Calculations on CuPdNi2 in P2/m with r²SCAN yield a unit cell volume of 48.05 Å³, a number of formula units Z of 1 and a volume per atom of 12.01 Å³.
Calculations on tetragonal Cu₂GeSe₄ in I4̄2m with PET-OMat-S (machine-learned potential) yield a volume of the conventional unit cell of 323.0 Å³, a number of formula units Z of 2 and a volume per atom of 23.07 Å³.
Calculations on SnSeTe in P3m1 with PBE+D3(BJ) yield a unit cell volume (Z = 1) of 81.40 Å³.
Calculations on trigonal Au₇Cu₃Pd in P3m1 with r²SCAN yield a conventional cell volume of 183.1 Å³ and a number of atoms in the cell of 11.
Calculations on hexagonal HSY in P6₃/mmc with r²SCAN yield a cell volume V of 91.09 Å³ and a number of formula units Z of 2.
Calculations on monoclinic ordered Ga₀.₅Al₀.₂₅In₀.₂₅As₀.₅Sb₀.₅ in C2/m with r²SCAN yield a unit cell volume of 891.6 Å³, a number of atoms in the cell of 32 and a volume per atom of 27.86 Å³.
With GGA-PBEsol, we obtain for trigonal MoNi₃Si₅ in P3m1 a unit cell volume (Z = 1) of 119.9 Å³ and a volume per atom of 13.33 Å³.
With r²SCAN, we obtain for triclinic GeO₅PuTl in P1̄ a cell volume V of 244.2 Å³ and a number of formula units Z of 2.
With r²SCAN, we obtain for hexagonal NaS₃Sc₂ in P6₃/mmc a cell volume V (12 atoms) of 231.8 Å³ and a volume per atom of 19.32 Å³.
With GGA-PBE, we obtain for HfZr3O8 in R-3m a volume of the unit cell (hexagonal axes) of 400.4 Å³, a number of atoms in the cell of 36 and a volume per atom of 11.12 Å³.
With PET-OMAD-S (machine-learned potential), we obtain for monoclinic CuIn₂ in C2/c a volume of the unit cell (12 atoms) of 239.8 Å³.
With r²SCAN, we obtain for tetragonal Bi₆O₄Sr₁₃ in P4mm a unit cell volume (Z = 1) of 708.9 Å³.